Simulation summary

## Sr2CeTa2N6 (I4/mmm)
r2SCAN results
electron mass (in the ab plane): 2.0 m_e

## CsRbCuBr4 (#11)
r²SCAN+rVV10 results
electron mass (along b): 1.6 m_e
electron mass (at 3° from [101]): 4.3 m_e
electron mass (at 22° from a): 7.9 m_e

## C34H22F4 (#2)
r²SCAN+rVV10 results
electron mass (at 17° from c): 0.93 m_e
electron mass (at 25° from [1−10]): 1.4 m_e
electron mass (at 4° from [110]): 7.0 m_e

## Li4Ni5O10 (#2)
r²SCAN+U results
electron mass (at 19° from [111]): 2.1 m_e
electron mass (at 9° from [01−1]): 2.8 m_e
electron mass (at 3° from a): 11 m_e

## C3H12Ag2Br2N6S3 (P2/c)
r²SCAN+rVV10 results
electron mass (at 26° from [101]): 0.46 m_e
electron mass (along b): 0.74 m_e
electron mass (at 34° from a): 1.9 m_e

## MoO(P2O7) (#62)
r2SCAN results
electron mass (along b): 0.46 m_e
electron mass (along a): 29 m_e

## Li3PaS4 (#13)
r2SCAN results
electron mass (at 13° from c): 11 m_e
electron mass (at 13° from the normal to the bc plane): 17 m_e

## Pb2GeBr6 (#162)
r²SCAN+rVV10 results
electron mass (in the ab plane): 0.31 m_e
electron mass (along c): 1.3 m_e

## Ca3OsO6 (#14)
r2SCAN results
electron mass (at 20° from [101]): 4.9 m_e
electron mass (along b): 5.4 m_e
electron mass (at 16° from [10−1]): 12 m_e

## Ho4GaSbS9 (#41)
r2SCAN results
electron mass (along b): 2.0 m_e
electron mass (along c): 2.8 m_e
electron mass (along a): 9.1 m_e

## Bi14PdBr16 (#2)
r²SCAN+rVV10 results
electron mass (at 3° from c): 0.99 m_e
electron mass (at 10° from the normal to the ac plane): 6.3 m_e
electron mass (at 3° from the normal to the bc plane): 13 m_e

## LiPbMoF6 (#163)
r²SCAN+U results
electron mass (in the ab plane): 1.1 m_e
electron mass (along c): 0.98 m_e

## LiFe(AsO4)(CO3) (P1)
r²SCAN+U results
electron mass (along a): 14 m_e

## KLiMn2Si4O12 (#12)
r²SCAN+U results
electron mass (along b): 8.7 m_e

## Np2H4S (#166)
r2SCAN results
electron mass (in the ab plane): 0.81 m_e
electron mass (along c): 1.1 m_e

## C10H14O5 (P-1)
r²SCAN+rVV10 results
electron mass (at 6° from the normal to the bc plane): 2.0 m_e
electron mass (at 6° from [011]): 5.5 m_e
electron mass (at 32° from the normal to the ac plane): 8.1 m_e

## Cs3LiPa2Se6 (C2/m)
r²SCAN+rVV10 results
electron mass (at 16° from c): 1.8 m_e
electron mass (at 16° from the normal to the bc plane): 2.1 m_e
electron mass (along b): 2.4 m_e

## K2MgP2S6 (#14)
r²SCAN+rVV10 results
electron mass (along b): 0.84 m_e
electron mass (along a): 0.84 m_e
electron mass (normal to the ab plane): 2.2 m_e

## CsNO2 (#152)
r2SCAN results
electron mass (in the ab plane): 6.0 m_e
electron mass (along c): 12 m_e

## CsGdCdS3 (#63)
r²SCAN+rVV10 results
electron mass (along c): 11 m_e
electron mass (along a): 18 m_e

## LiCrP2O7 (#4)
r²SCAN+U results
electron mass (along b): 1.9 m_e
electron mass (at 19° from c): 2.0 m_e
electron mass (at 19° from the normal to the bc plane): 4.4 m_e

## FeTiO3 (#1)
r²SCAN+U results
electron mass (at 47° from the normal to the ac plane): 4.6 m_e
electron mass (at 21° from a): 6.1 m_e
electron mass (at 12° from the normal to the ab plane): 9.2 m_e

## Fe2GeO4 (I41/a)
r²SCAN+U results
electron mass (in the ab plane): 0.38 m_e
electron mass (along c): 0.38 m_e

## KMnCl4 (#15)
r²SCAN+U+rVV10 results
electron mass (at 14° from the normal to the bc plane): 3.9 m_e
electron mass (at 14° from c): 20 m_e